wurtzite-derived zinc antimony nitride was studied in DFT-PBE, where its ρ equals 6.11 g/cc, its formation energy ΔE$_{cp}$ relative to the most competing phases equals 192 meV atom⁻¹ and its cohesive energy (E$_{coh}$) equals 3.28 eV per atom.

Within DFT-r2SCAN, Mn$_{2}$CaN$_{2}$ [Immm, #71] is found to have a ρ of 4.46 g/cc and a cohesive energy (E$_{coh}$) of 4.42 eV per atom.

Within DFT-PBEsol, rocksalt columbium carbide [Fm$\bar{3}$m, #225] is found to have a λ$_{e}$-ph of 0.803 and an electron MFP at 300 K of 4.093 nm. In experiments on it, the electron–phonon coupling constant is 0.61.

yttrium orthotantalate [P$\bar{4}$m2, #115] was studied in HSE06@PBE, where its theoretical band-gap energy equals 4.39 eV. Experiment gives YTaO4 (phase not stated) an optical gap of 5.1 eV (absorbance spectrum).

ZrGa$_{2}$ZnN$_{4}$ [R3m, #160] was studied in r²SCAN+rVV10, where its highest piezoelectric coupling k² for thickness-longitudinal vibration equals 1.3 %, its d$_{33}$,max equals 4.1 pC/N, its largest e$_{33}$ over all crystal orientations equals 1.07 C m⁻², its g$_{33}$,max equals 18.1 mV m/N, its hydrostatic piezoelectric coefficient d$_{h}$ equals 0.7 pC/N and its largest shear piezoelectric strain constant equals 8.0 pC/N.

Within r²SCAN+U, Li4Fe3WO8 [C2] is found to have a theoretical band-gap energy of 1.78 eV.

CaSr$_{3}$H$_{4}$Br$_{4}$ [P4mm, #99] was studied in HSE06 with spin-orbit coupling, where its valence-band-edge valley splitting calculated with HSE06 equals 0.000 meV.

Within DFT (LDA), α-argentic fluoride [Pbca, #61] (remark: doubtful: it includes the strain energy of another functional's geometry) is found to have a formation energy per atom of -1.24 eV per atom. Measurements on it find a formation enthalpy of -86 kcal/mol (298 K).

PdIrLi$_{2}$ [R$\bar{3}$m, #166] was studied in DFT-r2SCAN, where its r2SCAN resistivity of a square wire of width 8 nm at 300 K equals 10.6 uOhm cm.

Within DFT-HSE06, Be$_{2}$ZnSe$_{3}$ [Imm2, #44] is found to have a formation energy per atom of -0.90 eV per atom.

VLiPO$_{3}$F$_{4}$ [P1, #1] was studied in r²SCAN+U (remark: the magnetic order is undecided), where its magnetization M equals 0.10 μB/atom.

Within DFT-PBE, niobium diphosphide [C2/m, #12] is found to have a volume of 16.1 A^3/atom.